Simulation summary

Q: What does r²SCAN give for B2 TiCo (Pm-3m)?
A: The magnetic moment is 0.89 μB per formula unit.

Q: What does r2SCAN+U give for Li₂CoO₂F (P3̄m1, No. 164)?
A: The net magnetic moment is 0.00 μB/formula unit.

Q: What does PBEsol+D3 give for K₄CuP₂ (R3̄m, No. 166) (remark: another spin order may be lower)?
A: The net moment per formula unit is 0.99 μB.

Task: estimate the r²SCAN result for RbAu(IO₃)₄ (P1, No. 1).
Answer: net magnetic moment per formula unit 0.00 μB

Q: What does r²SCAN give for Bi₂WO₆ (Pca2₁, No. 29)?
A: The magnetic moment is 0.00 μB/formula unit.

Task: estimate the r²SCAN result for TiCr2SiB4 (Pmmm).
Answer: total spin moment per formula unit 0.00 μB

Q: What does r²SCAN give for Sr2Ag3Ga5 (Ibam)?
A: The magnetic moment per formula unit is 0.00 μB.

Q: What does r²SCAN give for ScBeB (P63/mmc)?
A: The total spin moment is 0.00 μB/formula unit.

Task: estimate the r²SCAN result for FeRuO₄ (I4₁md, No. 109).
Answer: net moment 0.00 μB/formula unit

Q: What does PBE give for Li₂CuF₄ (P2₁/c, No. 14) (remark: other calculations of this phase find no net moment)?
A: The net moment is 1.00 μB per formula unit.

Q: What does r2SCAN+rVV10 give for RbBiTe₂ (R3̄m, No. 166)?
A: The magnetic moment is 0.00 μB per formula unit.

Q: What does PBEsol give for CrCo₈ (I4/mmm, No. 139) (remark: doubtful; another spin order may be lower)?
A: The total magnetic moment is 8.61 μB/formula unit.

Task: estimate the PBE result for CaSn(BO3)2 (R-3).
Answer: magnetic moment per formula unit 0.00 μB

Task: estimate the r²SCAN result for Pr₂Pd₃Ge₅ (Ibam, No. 72) (remark: 4f moments left out).
Answer: net moment per formula unit 0.00 μB

Q: What does PBEsol give for Ti₅Al₂Sn (I4/mmm, No. 139)?
A: The net magnetic moment per formula unit is 0.00 μB.

Q: What does MS1 give for CeIrSn₃ (I4mm, No. 107) (remark: another spin order may be lower)?
A: The net magnetic moment is 1.05 μB/formula unit.